Computed values

r2SCAN run on tetragonal tungsten bronze K2LaTa5O15 finished: formation enthalpy = -3.18 eV per atom
r2SCAN run on VMo5B4 (#83) (remark: metallic, and in good metals electrons carry most of the heat) finished: Pugh's ratio B/G = 1.57, longitudinal wave velocity = 8.18 km s⁻¹, S-wave velocity V_S = 4.80 km s⁻¹, average acoustic velocity = 5.32 km s⁻¹, Θ_D = 711 K, minimum lattice thermal conductivity κ_min = 2.0 W/(m·K)
r2SCAN run on TlFeNpO6 (P-31c) finished: absolute local spin moment on Fe including SOC = 3.82 Bohr magnetons, absolute local spin moment on Np including SOC = 0.94 Bohr magnetons
r2SCAN run on Ru2ZrSi (#225), at 600 K finished: wavenumber below which modes carry 50% of the heat in a polycrystal with 100 nm grains = 157 cm-1, wavenumber below which modes carry 90% of the heat in a polycrystal with 100 nm grains = 233 cm-1
r2SCAN+rVV10 run on La6Sn2Te3Se (#12) finished: V/N = 33.6 Å³/atom
r2SCAN run on Lu4Sc9Si2S11 (#2), wavelength: 555, thickness: 200 finished: plasma energy (minimum over polarisation directions) = 4.17 eV, median-to-maximum ratio of the plasma frequencies along the three principal axes = 0.96, energy width ΔE of the transparent range above the lowest plasmon resonance = 0.00 eV, R at 555 nm = 21 %, plasmonic quality factor −ε_1/ε_2 at 555 nm = 0.00, lightness in CIE L*a*b* colour space = 54
r2SCAN+rVV10 run on Ag2Ti2P2S11 (#62) finished: hole mass along the b-axis = 0.49 m_e, hole mass along the a-axis = 5.3 m_e, m_h* along c = 9.7 m_e
r2SCAN+rVV10 run on RuAl(110)–ML GeSe interface (remark: the sheet didn't stay whole) finished: unrelaxed W_sep = 3.772 J m⁻², contact work function = 4.833 eV, sheet-induced vacuum level shift = -0.531 eV
r2SCAN+SOC run on WSCl4 (#2) finished: spin splitting ΔE_VB = 0.00 meV, k-linear spin-splitting coefficient of the valence band = 0.00 eV Å, spin-splitting energy ΔE (CB) = 0.00 meV, spin-splitting strength α in the conduction band = 0.00 eV Å
r2SCAN+SOC run on ZrP2Se6 (#146), holes finished: maximum PF/τ at room temperature = 14 ×10¹⁰ W/(m K² s), maximum PF/τ at 600 K = 21 ×10¹⁰ W/(m K² s), maximum PF/τ at 900 K = 23 ×10¹⁰ W/(m K² s)
r2SCAN run on V4Rh5Sb5 (#82) finished: V 3d orbital occupancy per atom = 3.8, occupied V 3d band center relative to the valence band maximum = -1.59 eV, Rh 4d orbital occupancy per atom = 8.4, occupied Rh 4d band center relative to the valence band maximum = -3.06 eV, Sb 5s orbital occupancy per atom = 1.6, occupied Sb 5s band center relative to the valence band maximum = -9.81 eV
r2SCAN with HSE06 band edges run on La2Pd2O5 (P42/m), O vacancy, site 2e at 0 0 0.25, in the growth that favours it most (remark: further charges may be stable) finished: formation energy with the Fermi level at midgap = 2.35 eV